Calculated properties

r²SCAN run on SrCu2TiS4 in I222, #23 finished: E_hull = 81 meV per atom, energy of cohesion = 4.49 eV atom⁻¹, density = 3.82 g/cm3
LDA run on Hg3SeTe2 in Imm2, #44 (remark: doubtful: it includes the strain energy of another functional's geometry) finished: formation energy = -0.16 eV atom⁻¹
PET-OMat-S (machine-learned potential) run on CaHf2Pt3 in P4/mmm, #123 finished: incompressibility = 119 GPa
r²SCAN+rVV10 run on Ag(111)/TiSi2(001) (C49 structure) interface finished: interfacial cleavage energy = 2.03 J m⁻², work of adhesion (limited to the metal's work of cohesion) = 2.03 J m⁻², contact angle = 50 °, interface distance d_int = 2.14 Å
r²SCAN+rVV10 with HSE06 band edges run on Fm-3m Pt(111) on P42/mnm SnO2(101) (remark: this method failed a lab check: a barrier's change between two metals on one substrate) finished: E_c − E_F at the interface = 0.554 eV, E_F − E_v at the interface = 2.30 eV
r²SCAN run on Na2CeYS4 in P2/m, #10 finished: spin splitting between the valence band edges = 2.07 eV, opposite-spin conduction band edge above the CBM = 0.09 eV
r²SCAN+U run on NaWO3 in Pm-3m, #221 finished: minimum W–O interatomic distance = 1.94 Å, minimum Na–O interatomic distance = 2.75 Å
r²SCAN run on Sc3Hf2TiN6 in C2/m, #12 finished: density of states at the Fermi level with spin-orbit coupling = 0.27 per eV per atom, cohesive energy including spin-orbit coupling = 6.88 eV atom⁻¹
HSE run on GaGeTe in C2/m, #12, +0.75% axial strain in the [100] direction finished: calculated minimum direct energy gap = 0.822 eV
r²SCAN+rVV10 run on TiSnO3 in P21/m finished: E_hull = 68 meV per atom, energy of cohesion = 5.93 eV atom⁻¹, density = 5.08 g/cm3, SOC-corrected formation energy = -2.541 eV atom⁻¹
r²SCAN run on SrMg2Sn2 in I4/mmm, #139 finished: shear modulus = 23.6 GPa, E-modulus = 59.7 GPa, ν = 0.27, density = 4.41 g/cm3, bulk modulus −V(∂P/∂V) = 42.4 GPa, Ranganathan–Ostoja-Starzewski anisotropy index = 0.36
r²SCAN+rVV10 run on (001) ordered HgSe0.5S0.5 surface in I-42d, #122, half a plane of Hg termination above SeS finished: surface relaxation Δz of the outer Hg atoms (relative to the slab center, outward positive) = -1.26 Å